Calculated properties

Task: estimate the DFT-r2SCAN result for orthorhombic NaBaP3O9 (P212121) (T = 300 K).
Answer: lattice thermal conductivity (a) 0.83 W/(m K), lattice thermal conductivity (b) 1.1 W/(m K) and lattice thermal conductivity (c) 0.99 W/(m K)

Q: What does r2SCAN+rVV10 shifted to the HSE06 gap give for C13H9ClO4 (P21)?
A: The refractive index at long wavelengths is 1.91, the electronic permittivity is 3.65, the refractive index at 589 nm is 2.05, the birefringence at long wavelengths is 0.296, the birefringence at 589 nm is 0.430 and the Abbe number is 6.3.

Task: estimate the DFT-r2SCAN result for half-Heusler TiPtGe (T = 300 K).
Answer: frequency below which heat is carried (50%) 55 cm-1 and frequency below which heat is carried (90%) 121 cm-1

Q: What does r2SCAN+rVV10 give for SnSb2Te3 (P-3m1)?
A: The electrons per atom (filled shells, Sn 5s) is 1.7, the band centre from the Fermi level (filled shells, Sn 5s) is -6.46 eV, the electrons per atom (filled shells, Sn 5p) is 2.1, the electrons per atom (filled shells, Sb 5s) is 1.9, the band centre from the Fermi level (filled shells, Sb 5s) is -8.96 eV and the electrons per atom (filled shells, Sb 5p) is 2.9.

Q: What does r2SCAN+U give for tetragonal Sr4Fe3WO12 (P4/mmm)?
A: The net magnetic moment is 0.20 μB/atom.

Q: What does DFT-r2SCAN give for orthorhombic Mg3RhIn (Cmcm)?
A: The elastic constant (C44) is 22.9 GPa, the elastic constant (C55) is 55.3 GPa and the elastic constant (C66) is 29.8 GPa.

Task: estimate the r2SCAN+rVV10 shifted to the HSE06 gap result for monoclinic C8H22I4N2Pb (P21/c).
Answer: onset of direct absorption at 1 per μm 2.83 eV, theoretical onset above band gap 0.00 eV, onset of direct absorption at 10 per μm 3.52 eV, direct absorption at 589 nm 0.00 per μm and efficiency of an ideal solar cell 0.5 μm thick by direct absorption 6.4 %

Task: estimate the r2SCAN+SOC result for rhombohedral NbCo4Ga3 (R-3m).
Answer: orbital moments (spins along c, Nb) -0.003 μB

Task: estimate the DFT-r2SCAN result for tetragonal Hf2Ta2Ru (I4/mmm).
Answer: mean interband ε2 from 800 to 2500 nm 36

Task: estimate the DFT-r2SCAN result for two-layer pseudowollastonite (calcium metasilicate).
Answer: electrons per atom (filled shells, Si 3p) 0.9, band centre from the valence band top (filled shells, Si 3p) -3.92 eV, electrons per atom (filled shells, O 2p) 5.2 and band centre from the valence band top (filled shells, O 2p) -2.18 eV

Task: estimate the r2SCAN+rVV10 result for monoclinic Sr2ZnSbAs (P21/m).
Answer: mean Bader charge (Sr) 1.43 e, mean Bader charge (Zn) 0.12 e, mean Bader charge (Sb) -1.36 e and mean Bader charge (As) -1.63 e

Q: What does PBEsol+DMFT give for cubic NbCd3 (Pm-3m) (with the lattice vectors of NbIr3)?
A: The largest lasting moment of a d shell in the paramagnet is 0.111 μB, the largest instantaneous moment of a d shell is 1.758 μB and the mass enhancement of the quasiparticles is 1.123.